- AsHfPTi (space group No. 187): DFT (r2SCAN) electronic density of states at the Fermi level N(E_F) 0.31 per eV per atom
- B₂NbPd₂Ta (space group No. 38): DFT (r2SCAN) electronic density of states at the Fermi level N(E_F) 0.40 per eV per atom
- AgLa₃Ru (space group No. 62): DFT (r2SCAN) electronic density of states at the Fermi level N(E_F) 0.81 per eV per atom
- Bi₄PtRh₂ (space group No. 43): DFT (r2SCAN) electronic density of states at the Fermi level N(E_F) 0.67 per eV per atom
- LaPt4Sn2 (space group I4/mcm): DFT (r2SCAN) electronic density of states at the Fermi level N(E_F) 0.33 per eV per atom
- Br₇ClV₃ (space group No. 156): r2SCAN+U+rVV10 electronic density of states at the Fermi level N(E_F) 0.58 per eV per atom
- IrNiPtTi (space group No. 47): DFT (r2SCAN) electronic density of states at the Fermi level N(E_F) 0.34 per eV per atom
- Pd8PtCu2 (space group C2/m): DFT (r2SCAN) electronic density of states at the Fermi level N(E_F) 1.24 per eV per atom
- YPd5Si2 (space group Immm): DFT (r2SCAN) electronic density of states at the Fermi level N(E_F) 0.38 per eV per atom
- Pd₄Pt₄Sb (space group No. 139): DFT (r2SCAN) electronic density of states at the Fermi level N(E_F) 0.90 per eV per atom
- Ag₂InPdSr (space group No. 44): DFT (r2SCAN) electronic density of states at the Fermi level N(E_F) 0.44 per eV per atom
- Au₄Ca₂InZn₃ (space group No. 115): DFT (r2SCAN) electronic density of states at the Fermi level N(E_F) 0.41 per eV per atom